First-principles data

- CoNiSi4 [Pmmn]: PET-OMat-S (machine-learned potential) unit-cell volume 155.4 Å³, number of atoms in the cell 12
- orthorhombic caesium calcium iodide (CsCaI3) [No. 63]: DFT-r2SCAN unit-cell volume 898.2 Å³, number of atoms in the cell 20, volume per atom 44.91 Å³
- cubic LaYInZn [No. 216]: MS2 unit-cell volume 421.9 Å³, number of formula units Z 4, volume per atom 26.37 Å³
- rhombohedral ordered RbAu3Sn0.5Ge0.5 [No. 160]: DFT-PBEsol unit-cell volume (hexagonal axes, 30 atoms) 768.3 Å³, volume per atom 25.61 Å³
- SbPO5 [P4/nmm]: DFT-PBEsol unit-cell volume (14 atoms) 161.0 Å³
- orthorhombic Na3TaS2Se2 [No. 42]: DFT-r2SCAN unit-cell volume (Z = 4) 790.8 Å³
- monoclinic ordered Mg0.25Zn0.25Cd0.5Te [No. 6]: LDA+U unit-cell volume (8 atoms) 249.8 Å³
- Cs2NaCoC6N6 [Fm-3m]: DFT-PBEsol unit-cell volume (Z = 4) 1276 Å³
- tetragonal tantalum metal [No. 136]: MACE-MPA-0 (machine-learned potential) unit-cell volume (30 atoms) 559.8 Å³, volume per atom 18.66 Å³
- tetragonal Ca5MgZn4 [No. 123]: DFT-r2SCAN unit-cell volume 257.1 Å³, number of formula units Z 1
- FeB-type titanium monosilicide: PET-OMAD-S (machine-learned potential) unit-cell volume (Z = 4) 116.0 Å³
- InGa4AlN6 [P3m1]: PET-MAD-S 1.6 (machine-learned potential) unit-cell volume 142.5 Å³, number of formula units Z 1
- triclinic CuZn10Ga3Al4V6N24 [No. 1]: DFT-r2SCAN unit-cell volume (48 atoms) 539.5 Å³
- monoclinic MgCd2HgS2Se2 [No. 6]: DFT-HSE06 unit-cell volume 212.7 Å³, number of formula units Z 1
- hexagonal Y3CoAl3Sn2 [No. 189]: MACE-MPA-0 (machine-learned potential) unit-cell volume 193.5 Å³, number of atoms in the cell 9
- orthorhombic Hf3TiGe2 [No. 42]: DFT-PBEsol unit-cell volume 434.2 Å³, number of formula units Z 4
- boric oxide-II: r2SCAN+rVV10 unit-cell volume 147.6 Å³, number of atoms in the cell 20, volume per atom 7.380 Å³
- β-BaCu2S2: PET-MAD-S 1.6 (machine-learned potential) unit-cell volume (10 atoms) 190.1 Å³
- orthorhombic ordered Hf0.5Zr0.5Se2 [No. 59]: DFT (LDA) unit-cell volume (12 atoms) 271.3 Å³
- hexagonal aluminium diboride (AlB2) [No. 191]: vdW-DF2 unit-cell volume 26.35 Å³, number of atoms in the cell 3
- Na7Pd4As [P4/mmm]: DFT-r2SCAN unit-cell volume (12 atoms) 330.2 Å³
- tetragonal Ba2CoAuN [No. 123]: MACE-MPA-0 (machine-learned potential) unit-cell volume 123.1 Å³, number of atoms in the cell 5
- tetragonal SmPdGa3 [No. 119]: DFT-r2SCAN unit-cell volume (10 atoms) 192.5 Å³, volume per atom 19.25 Å³
- monoclinic Ba2N2F [No. 15]: DFT-HSE06 unit-cell volume 402.4 Å³, number of formula units Z 4